formula  symmetry  functional  result
Ba$_{3}$Sr$_{3}$As$_{2}$P$_{4}$  P$\bar{6}$2m, no. 189  r²SCAN+rVV10  field gradient Vzz (Ba) -1.43 ×10²¹ V/m²; field gradient's asymmetry (Ba) 0.16; quadrupole coupling size (Ba) 8.18 MHz; highest NQR line (Ba) 4.11 MHz; field gradient Vzz (Sr) -2.31 ×10²¹ V/m²; field gradient's asymmetry (Sr) 0.29
eta-W$_{4}$Ni$_{2}$C  -  r2SCAN  field gradient Vzz (Ni) -1.70 ×10²¹ V/m²; field gradient's asymmetry (Ni) 0.00; quadrupole coupling size (Ni) 6.67 MHz; highest NQR line (Ni) 3.34 MHz; field gradient Vzz (C) -0.06 ×10²¹ V/m²; field gradient's asymmetry (C) 0.00
Mg$_{8}$Rh  I4/mmm, no. 139  r2SCAN  field gradient Vzz (Rh) -0.81 ×10²¹ V/m²; field gradient's asymmetry (Rh) 0.00
Mg$_{2}$Sn$_{9}$O$_{13}$  C2/m, no. 12  r2SCAN  field gradient Vzz (Mg) 0.94 ×10²¹ V/m²; field gradient's asymmetry (Mg) 0.77; quadrupole coupling size (Mg) 4.52 MHz; highest NQR line (Mg) 1.24 MHz
Hf$_{2}$Mn$_{2}$Ga  P4/mbm, no. 127  r2SCAN  field gradient Vzz (Hf) -14.8 ×10²¹ V/m²; field gradient's asymmetry (Hf) 0.60; quadrupole coupling size (Hf) 1205 MHz; highest NQR line (Hf) 248 MHz; field gradient Vzz (Mn) 1.77 ×10²¹ V/m²; field gradient's asymmetry (Mn) 0.31
VRh$_{2}$Pt  Ama2, no. 40  r2SCAN  field gradient Vzz (V) -1.65 ×10²¹ V/m²; field gradient's asymmetry (V) 0.17; quadrupole coupling size (V) 2.07 MHz; highest NQR line (V) 0.443 MHz
LiPa$_{8}$S$_{17}$  C2/m, no. 12  r2SCAN  field gradient Vzz (Li) -0.05 ×10²¹ V/m²; field gradient's asymmetry (Li) 0.31; quadrupole coupling size (Li) 0.047 MHz; highest NQR line (Li) 0.024 MHz